{"formula": "rubidium thallium cerium selenide (RbTl3Ce2Se6)", "sg": "#12", "xc": "r2SCAN+rVV10", "number of electrons in occupied 4f states per Ce atom": 1.0, "centroid of the occupied Ce 4f PDOS (E_VBM = 0) [eV]": -1.13, "number of electrons in occupied 4p states per Se atom": 4.5, "centroid of the occupied Se 4p PDOS (E_VBM = 0) [eV]": -2.00}
{"formula": "tin oxide (SnO2)", "sg": "#61", "case": "under biaxial strain of +1.5% in the (001) plane", "xc": "CAM-B3LYP", "remark": "doubtful: this method may have relaxed the cell to another structure than the given one", "lowest zone-center optical phonon frequency (negative if imaginary) [cm-1]": 65.35}
{"formula": "NiLiZn5", "sg": "P4/mmm", "xc": "PBEsol+DMFT", "theoretical bandgap energy [eV]": 0.0}
{"formula": "Cs2RbKCl3F", "sg": "Pm", "xc": "PBEsol+D3(BJ)", "conduction-band effective mass [mₑ]": 0.42}
{"formula": "NiRhPt6 intermetallic", "sg": "#123", "xc": "r2SCAN", "orbital-resolved DOS at EF for Ni 3d (eV⁻¹ per Ni atom)": 1.47, "orbital-resolved DOS at EF for Rh 4d (eV⁻¹ per Rh atom)": 1.15, "orbital-resolved DOS at EF for Pt 5d (eV⁻¹ per Pt atom)": 0.93}
{"formula": "amorphous La53Al29Sr18 oxide", "xc": "r2SCAN+rVV10", "remark": "a learned potential made the glass; this method failed its lab check; its conductivities tend to be low", "Allen–Feldman κ at 100 K [W/m·K]": 0.402, "Allen–Feldman κ at 150 K [W/m·K]": 0.530, "Allen–Feldman κ at 200 K [W/m·K]": 0.613, "Allen–Feldman κ at 250 K [W/m·K]": 0.667, "Allen–Feldman κ at 400 K [W/m·K]": 0.747, "Allen–Feldman κ at 500 K [W/m·K]": 0.771}
{"formula": "Be5Te3Se2", "sg": "#119", "xc": "r2SCAN", "phonon cutoff frequency [cm-1]": 565, "arithmetic mean of the phonon frequencies [cm-1]": 294, "first-moment Debye temperature [K]": 565, "width of the widest forbidden frequency range between phonon bands [cm-1]": 178, "energy of zero-point lattice vibrations [meV per atom]": 54.7, "specific heat at constant volume at 298 K [kJ/(kg K)]": 0.348}
{"formula": "PdAg5Au6 intermetallic", "sg": "#12", "xc": "r2SCAN", "average Bader volume per Pd atom [Å³]": 16.5, "average Bader volume per Ag atom [Å³]": 15.9, "average Bader volume per Au atom [Å³]": 18.3}
{"formula": "niobium selenide (Nb5Se2)", "sg": "#139", "xc": "LDA (VWN)", "N(E) within ~0.2 eV of EF [states/eV per atom]": 0.819}
{"formula": "CeCo2Ge2", "sg": "I4/mmm", "xc": "r2SCAN", "absorptive part ε2 of the interband dielectric function averaged from 800 to 2500 nm": 27}
{"formula": "C13H13AgN4O4S", "sg": "#2", "xc": "r2SCAN+rVV10", "Vzz(Ag) [×10²¹ V/m²]": -15.0, "asymmetry parameter η of the Ag EFG tensor": 0.52, "Vzz(S) [×10²¹ V/m²]": -19.8, "asymmetry parameter η of the S EFG tensor": 0.77, "S quadrupolar coupling constant CQ (absolute value) [MHz]": 33.2, "highest ν_NQR(S) [MHz]": 18.2}
{"formula": "HfSiO4 covered by crystalline IrNi, with 7 interfacial O atoms per nm²", "xc": "r2SCAN", "remark": "a learned potential made the glass", "work function of the metal surface exposed by separating the interface [eV]": 6.090, "work of adhesion Wad for rigid separation [J/m^2]": 0.875}
{"formula": "MgZr2Al3 intermetallic", "sg": "#166", "xc": "r2SCAN", "ε2^inter(0.5 eV)": 44, "ε2^inter(0.75 eV)": 31, "ε2^inter(1 eV)": 33, "ε2^inter(1.25 eV)": 29, "ε2^inter(1.5 eV)": 28, "ε2^inter(2 eV)": 26}
{"formula": "MgSn2S2Se", "sg": "#71", "case": "fixed MgPb2S2Se cell", "xc": "mTASK", "theoretical bandgap energy [eV]": 0.9}
{"formula": "Sr2Pd3Bi", "sg": "R-3m", "xc": "r2SCAN", "Vzz(Sr) [×10²¹ V/m²]": 0.50, "asymmetry parameter η of the Sr EFG tensor": 0.00, "Sr quadrupolar coupling constant CQ (absolute value) [MHz]": 3.66, "highest ν_NQR(Sr) [MHz]": 0.609, "Vzz(Pd) [×10²¹ V/m²]": -7.60, "asymmetry parameter η of the Pd EFG tensor": 0.34}
{"formula": "PbPrO2Cl", "sg": "#11", "xc": "r2SCAN shifted to the HSE06 gap", "remark": "4f levels left out", "direct-transition absorption onset at α = 1 × 10⁴ cm⁻¹ [eV]": 4.30, "theoretical absorption onset energy minus bandgap [eV]": 0.23, "direct-transition absorption onset at α = 10 × 10⁴ cm⁻¹ [eV]": 4.92, "direct contribution to the absorption coefficient at 589 nm [per μm]": 0.00, "maximum theoretical PV efficiency for a 0.5-micrometer-thick absorber (direct absorption only) [%]": 0.0}
{"formula": "film of SrMg2As2(0001) [P-3m1] on GeSe(100) [Pnma]", "xc": "r2SCAN+rVV10", "work of separation W_sep [J/m^2]": 0.62, "d_min (film–substrate) [Å]": 2.71, "interfacial dipole shift [eV]": -0.74}
{"formula": "C4H9N4Sb", "sg": "#2", "xc": "r2SCAN+rVV10 shifted to the HSE06 gap", "direct-transition absorption onset at α = 1 × 10⁴ cm⁻¹ [eV]": 3.77, "theoretical absorption onset energy minus bandgap [eV]": 0.24, "direct-transition absorption onset at α = 10 × 10⁴ cm⁻¹ [eV]": 4.77, "direct contribution to the absorption coefficient at 589 nm [per μm]": 0.00, "maximum theoretical PV efficiency for a 0.5-micrometer-thick absorber (direct absorption only) [%]": 0.4}
{"formula": "Ti4GeSb2", "sg": "#140", "xc": "r2SCAN", "remark": "the magnetic order is undecided", "largest atom-resolved magnetic moment [Bohr magnetons]": 0.40, "μ0M [T]": 0.00, "magnitude of the spin polarization at the Fermi level [%]": 0.00, "magnetic energy difference ΔE = E_other − EFM (lowest-energy other order) [meV per magnetic atom]": -4}
{"formula": "zinc nickel oxide (Zn2Ni3O8)", "sg": "#186", "xc": "r2SCAN+U", "energy above the hull (EAH) [meV per atom]": 104, "crystallographic density Dx [g cm⁻³]": 5.74}
{"formula": "strontium palladium arsenide (Sr3Pd4As4)", "sg": "#71", "xc": "r2SCAN", "formation enthalpy [eV atom⁻¹]": -1.0}
{"formula": "barium zinc oxide (BaZnO2)", "sg": "#152", "xc": "derived from AMSET without the carriers' screening of phonons (r2SCAN's bands fitted to HSE06's, with spin-orbit coupling), and from the phonons' Boltzmann equation (r2SCAN)", "ZT_max (p-type, T = 600 K, κph scaled from 300 K)": 0.092}
{"formula": "In4As3P", "sg": "#25", "case": "electrons", "xc": "HSE06 + spin-orbit coupling", "peak relaxation-time-normalized power factor at 300 K [×10¹⁰ W/(m K² s)]": 0.77, "peak relaxation-time-normalized power factor at 600 K [×10¹⁰ W/(m K² s)]": 2.1, "peak relaxation-time-normalized power factor at 900 K [×10¹⁰ W/(m K² s)]": 3.9}
{"formula": "ν-SmBO3", "xc": "r2SCAN", "shear modulus [GPa]": 46.3, "modulus of elasticity in tension [GPa]": 118, "Poisson's ratio": 0.27, "crystallographic density Dx [g cm⁻³]": 5.91, "hydrostatic bulk modulus [GPa]": 41.0, "elastic anisotropy index Aᵁ": 8.5}